Calculated properties

Formula, Space group, Theory, Remark, Result
ZnSnP₂, P3̄m1, DFT-r2SCAN, -, magnetic moment per formula unit 0.00 μB
Cs₂KCrF₅, I4/mmm, r2SCAN+U+rVV10, -, magnetic moment per formula unit 0.00 μB
Zr6N5, C2/m, DFT-r2SCAN, -, magnetic moment 0.00 μB/formula unit
3R-YCuO₂, -, r2SCAN+rVV10, -, total spin moment 0.00 μB per formula unit
CuSbAs₂, I4̄2d, HSE06+D3, -, total spin moment 0.00 μB per formula unit
UHTeBr, R3m, r2SCAN+rVV10, -, total spin moment 2.0 μB/formula unit
BeCo, Pm3̄m, DFT-HSE06, doubtful, magnetic moment 0.36 μB/formula unit
Li3Al2H8(BH4), Pnma, DFT-r2SCAN, -, magnetic moment 0.00 μB/formula unit